DFT results

When Rb2LiGa3F12 (#166) is calculated with r2SCAN + spin-orbit coupling, the r2SCAN+SOC band gap is 6.43 eV.

When feldspar-type SrGa2Si2O8 is calculated with r2SCAN + spin-orbit coupling, the r2SCAN+SOC band gap is 4.67 eV.

We ran r2SCAN + spin-orbit coupling on K14In4O13 (#14) and found that its r2SCAN+SOC band gap is 2.39 eV.

When C7H6O2S5 (P21) is calculated with r2SCAN + spin-orbit coupling, the r2SCAN+SOC band gap is 2.20 eV.

We ran r2SCAN + spin-orbit coupling on Rb3BiSc2Se6 (C2/m) and found that its r2SCAN+SOC band gap is 2.15 eV.

We ran r2SCAN + spin-orbit coupling on C10H6N4O4S2 (#14) and found that its r2SCAN+SOC band gap is 1.45 eV.

We ran r2SCAN + spin-orbit coupling on KTi2V3O12 (R-3c) and found that its r2SCAN+SOC band gap is 2.49 eV.

We ran r2SCAN + spin-orbit coupling on K6H2ClF3 (#12) and found that its r2SCAN+SOC band gap is 4.17 eV.

When Rb2LiIrCl6 (#164) is calculated with r2SCAN + spin-orbit coupling, the r2SCAN+SOC band gap is 2.15 eV.

When Rb2Mg2BiAs (#99) is calculated with r2SCAN + spin-orbit coupling, the r2SCAN+SOC band gap is 0.66 eV.

When BiTiNbO6 (#163) is calculated with r2SCAN + spin-orbit coupling, the r2SCAN+SOC band gap is 1.72 eV.

When Tl2PtBrCl3 (#38) is calculated with r2SCAN + spin-orbit coupling, the r2SCAN+SOC band gap is 1.37 eV.